phonons alone in r2SCAN, at 300 K predicts that Ho4PtSi3 (Pmm2) has a mean free path of electrons at 300 K in r2SCAN of 5.1 nm.

phonons alone in r2SCAN, at 300 K gives Zr₅Pb₃Si (P6₃/mcm, No. 193) a mean free path of electrons at 300 K in r2SCAN of 3.9 nm.